Calculated properties

Crystal; Space group; System; Method; Remark; Result; observed
K2PuOs3O12 (potassium plutonium osmium oxide); C2, No. 5; -; r2SCAN meta-GGA; -; magnetic moment 0.00 μB per atom; -
R-3m Ba3As2O8(0001) on Pn-3m Cu2O(111); -; -; r2SCAN+rVV10 with HSE06 band edges; -; "valence-band offset (film minus the substrate) -2.69 eV; conduction-band offset (film minus the substrate) 1.62 eV"; -
Ti3Ni2Au3; P-62m; -; r2SCAN meta-GGA; -; "R(450 nm) 53 %; R(550 nm) 56 %; R(633 nm) 56 %; R(650 nm) 55 %"; -
Sr4Cu2O7; P21/c; electrons; r2SCAN+SOC; The undoped crystal's own electrons and holes change the coefficient by 10 μV/K or more up to 10¹⁹ per cm³ at 900 K, and the second set's often at heavier doping and lower temperature too. Those values hang on the gap, and on giving electrons and holes the same relaxation time. r2SCAN usually makes a gap too narrow; "highest power factor normalised by the relaxation time at 600 K 9.4 ×10¹⁰ W/(m K² s); highest power factor normalised by the relaxation time at 900 K 7.7 ×10¹⁰ W/(m K² s)"; -
Al1 Ba2 P1 Si1; P21/m, No. 11; -; DFT (PBEsol); without LO-TO splitting; maximum zone-center phonon frequency (no LO-TO splitting) 451 1/cm; -
NaScAg2Cl6 (sodium scandium silver chloride); R3, No. 146; (0001) biaxial strain, ε∥ = +1.5%, ε⊥ = 0; DFT (PBEsol); -; "strain-induced change in total energy 2.464 meV/atom; mean in-plane stress (negative in compression) 1.096 GPa"; -
LaSc3Zn2 intermetallic; P4/mmm, No. 123; -; r2SCAN meta-GGA; -; "Fermi-level DOS projected onto La 5d orbitals (per eV per La atom) 0.84; Fermi-level DOS projected onto La 4f orbitals (per eV per La atom) 0.12; Fermi-level DOS projected onto Sc 3d orbitals (per eV per Sc atom) 0.84; Fermi-level DOS projected onto Zn 3d orbitals (per eV per Zn atom) 0.013"; -
Ge1 Se1; R-3m, No. 166; -; HSE06 with spin-orbit coupling; -; "HSE06 direct–fundamental gap difference including SOC 0.23 eV; HSE06 band gap reduction due to spin-orbit coupling 0.01 eV"; -
Ge1 O4 Ti1; Cmmm, No. 65; neodymium-for-titanium substitution; r2SCAN with HSE06 band edges; 4f levels left out; "transition level ε(+1/-1) measured from the VBM 0.53 eV; transition level ε(+1/-1) measured down from the CBM 2.36 eV"; -
AcTiTaO6; C2; -; r2SCAN meta-GGA; -; "EFG Vzz (Ti) -2.03 ×10²¹ V/m²; ηQ(Ti) 0.68; absolute value of eQV_zz/h at the titanium nucleus 12.2 MHz; max. NQR freq. (Ti) 2.48 MHz; EFG Vzz (Ta) 8.45 ×10²¹ V/m²; ηQ(Ta) 0.62"; -
CaMg2CdO4; Cmmm; -; r2SCAN+D3(BJ)-ATM; -; "one-third of the trace of the high-frequency dielectric tensor 3.692; directionally averaged long-wavelength refractive index 1.921"; -
In2 S1 Se1; R3m, No. 160; -; DFT (PBEsol); -; lowest zone-center optical phonon frequency (negative if imaginary) 56.62 1/cm; -
HfTiRh intermetallic; I4mm, No. 107; -; r2SCAN meta-GGA; -; "Hf 5d orbital occupancy per atom 3.1; normalized first moment of the occupied Hf 5d projected density of states about EF -2.07 eV; Ti 3d orbital occupancy per atom 2.8; normalized first moment of the occupied Ti 3d projected density of states about EF -1.62 eV; Rh 4d orbital occupancy per atom 8.3; normalized first moment of the occupied Rh 4d projected density of states about EF -3.32 eV"; -
Rh2Al9; P21/c; neutral Al vacancy; r2SCAN meta-GGA; -; total magnetic moment change ΔM upon vacancy formation 0.00 Bohr magnetons; -
SrCoS2O8; C2/m; -; PBEsol+SOC; -; "maximum local spin moment 2.628 Bohr magnetons; maximum on-site orbital magnetic moment (absolute value) 0.135 Bohr magnetons"; -
Mg3ZrAu4 intermetallic; P4/mmm, No. 123; -; r2SCAN meta-GGA; -; "Fermi-level DOS projected onto Zr 4d orbitals (per eV per Zr atom) 1.04; Fermi-level DOS projected onto Au 5d orbitals (per eV per Au atom) 0.067"; -
palladosilicide (Pd2Si); -; -; r2SCAN+SOC; The undoped crystal's own electrons and holes change the coefficient by 10 μV/K or more up to 10²¹ per cm³ at 300 K, up to 10²¹ at 600 K and up to 10²¹ at 900 K, and the second set's often at heavier doping and lower temperature too. Those values hang on the overlap, and on giving electrons and holes the same relaxation time. HSE06 gives these bands no gap; "intrinsic S at 300 K 5 uV/K; intrinsic S at 600 K 11 uV/K; intrinsic S at 900 K 16 uV/K"; -
In3GaAs2Sb2; Fmm2; +1.5% biaxial strain in the (001) plane; PET-MAD-S 1.6 (machine-learned potential); -; atomic volume 30.4 Å3/atom; -
MgAuBi intermetallic; F-43m, No. 216; -; r2SCAN+rVV10; -; "interband part of Im ε(ω) at a photon energy of 3 eV 26; interband part of Im ε(ω) at a photon energy of 5 eV 6.2"; -
Cu2CdGeTeS3; Cm; electrons; HSE06+SOC; -; "thermopower at 900 K for a doping level of 1e+18 cm⁻³ -435 uV/K; thermopower at 900 K for a doping level of 1e+19 cm⁻³ -250 uV/K; thermopower at 900 K for a doping level of 1e+20 cm⁻³ -128 uV/K"; -
Cu2HgGeS4 (110) deposited on SrSe (100); -; -; r2SCAN+rVV10; -; "work per unit area to separate the interface into two free surfaces 0.55 J m-2; d_min (film–substrate) 2.36 Å; potential step due to the interface dipole 1.23 eV"; -
ScNpO3 (scandium neptunium oxide); Pnma, No. 62; -; HSE06 hybrid DFT; -; calculated E_gap 3.10 eV; -
trigonal LiNbO3; -; -; revPBE+D3; -; "C33 226 GPa; C44 55.9 GPa; C66 68.1 GPa"; C33 245 GPa (trigonal, single crystal, 298 K), C44 60 GPa (trigonal, 298 K), C66 72.977 GPa (single crystal, constant electric field, ultrasonic)
W3Mn20C6 (tungsten manganese carbide); R-3m, No. 166; -; r2SCAN meta-GGA; -; "D(EF) with spin-orbit interaction 0.61 per eV per atom; cohesive energy per atom with spin-orbit coupling (SOC) 4.50 eV atom⁻¹"; -
NiPd2Se (nickel palladium selenide); Cmcm, No. 63; double counting: fixed, bands: pbesol, kelvin: 600; PBEsol+DMFT at 600 K with a fixed double counting; -; magnetic-ion PDOS normalized to the total DOS at the poorer DMFT gap edge (0 when the gap is absent or determined by a wide band) 0.00 %; -
Mg4ZnSe5 (magnesium zinc selenide); R3m, No. 160; aluminum-for-magnesium substitution, 3a site at (0, 0, 0.4); DD-RSH-CAM; -; "transition level ε(+1/0) measured from the VBM 3.95 eV; transition level ε(+1/0) measured down from the CBM 0.05 eV"; -
NbN (100)/monolayer Sb2Te3 junction; -; -; r2SCAN+rVV10; -; "vertical separation dz at the interface 2.858 Å; work function Φ of the contact 3.176 eV; vacuum level with the sheet relative to that without it 0.939 eV"; -
Ba2SrBi2 intermetallic; Cmc21, No. 36; T = 300 K; r2SCAN+rVV10; -; "grain-interior phonon thermal conductivity parallel to a at 100 nm grain size 0.57 W/mK; intragranular κ_lat along the b axis (grain size 100 nm) 0.38 W/mK; lattice thermal conductivity along the c axis within a single 100 nm grain 0.44 W/mK"; -
ScVAl; Imma; -; r2SCAN meta-GGA; -; compression modulus 92 GPa; -
TiC (100) deposited on NiMnSb (100); -; -; r2SCAN+rVV10; -; "work per unit area to separate the interface into two free surfaces 2.76 J m-2; d_min (film–substrate) 1.86 Å; Φ(film) − Φ(substrate) 0.72 eV"; -
CuAu2Zn8; C2/m; -; r2SCAN meta-GGA; -; "free-carrier plasma frequency 7.44 eV; Fermi-surface rms average of vF 11.1 ×10⁵ m/s; ρ0λ product 10.5 ×10⁻¹⁶ Ω m²; minimum plasma frequency 6.46 eV; maximum plasma frequency 8.38 eV; figure of merit ρλ along the optimal transport axis 8.81 ×10⁻¹⁶ Ω m²"; -
Hf3Ga/ZrO2 stack; -; -; r2SCAN meta-GGA; a learned potential made the glass; "vacuum WF of the gate electrode with the dielectric removed 3.61 eV; work per unit area to separate the interface without relaxation 4.08 J m-2"; -